Compound	Space group	Case	Method	Remark	Result
AgCd2GaS4	#121	In-for-Cd substitution (In_Cd)	DD-RSH-CAM	-	ε(0/1+) − Ev 2.66 eV; Ec − ε(0/1+) 0.03 eV
FO4PZr	#15	S-for-F substitution (S_F)	DFT-HSE06	further charges may be stable	ε(1+/3+) − Ev 1.57 eV; Ec − ε(1+/3+) 4.56 eV; ε(0/1+) − Ev 2.02 eV; Ec − ε(0/1+) 4.11 eV; ε(1-/0) − Ev 2.81 eV; Ec − ε(1-/0) 3.32 eV
S3SeZr2	#12	Zr self-interstitial (Zr_i)	r2SCAN+rVV10 with HSE06 band edges	further charges may be stable	ε(3+/4+) − Ev 1.07 eV; Ec − ε(3+/4+) 0.27 eV; ε(2+/3+) − Ev 1.10 eV; Ec − ε(2+/3+) 0.24 eV; ε(1+/2+) − Ev 1.29 eV; Ec − ε(1+/2+) 0.05 eV
CaGe2O5	#2	Fe-for-Ge substitution (Fe_Ge), 1b (0, 0, 0.5)	DFT-HSE06	-	ε(0/1+) − Ev 0.48 eV; Ec − ε(0/1+) 4.14 eV; ε(1-/0) − Ev 1.61 eV; Ec − ε(1-/0) 3.02 eV; ε(2-/1-) − Ev 4.53 eV; Ec − ε(2-/1-) 0.09 eV